Calculated properties

Within r²SCAN+rVV10, In2SnTe (I-42d, no. 122) is found to have a shear modulus of 16.9 GPa, a Young's modulus of 44.2 GPa, a Poisson ratio of 0.31, a density of 5.51 g/cm³, a hydrostatic bulk modulus of 38.7 GPa and a universal anisotropy index of 0.73.
MgBeSi2As4 (I-4) was studied in r²SCANh, where its calculated band gap equals 1.9 eV.
KNi(CO3)2 (R-3) was studied in HSE06 hybrid DFT, where its calculated gap of one spin equals 5.46 eV.
Within r²SCAN+U, FeO6RuSr2 (C2/m, no. 12) is found to have a mean on site force constant (Sr) of 99 N/m, a mean on site force constant (Fe) of 217 N/m, a mean on site force constant (Ru) of 548 N/m and a mean on site force constant (O) of 174 N/m.
Within r2SCAN meta-GGA, the (100) face of F3NO (Pa-3, no. 205) is found to have a surface energy of 0.0 J/m².
CsSrVS4 (P21/m) was studied in r²SCAN+rVV10 shifted to the HSE06 gap, where its refractive index at long wavelengths equals 2.28, its electronic permittivity equals 5.21, its refractive index at 589 nm equals 2.51, its birefringence at long wavelengths equals 0.093, its birefringence at 589 nm equals 0.145 and its onset of direct absorption at 1 per μm equals 2.68 eV.
Within r²SCAN+SOC, RbH2Cl (Pmmn) is found to have a valence spin splitting of 0.00 meV, a valence spin splitting coefficient α of 0.00 eV Å, a conduction spin splitting of 0.00 meV and a conduction spin splitting coefficient α of 0.00 eV Å.
Within r²SCAN+U+rVV10, CaCo2O4 (I41/a, no. 88) is found to have a volume of 11 Å³ per atom.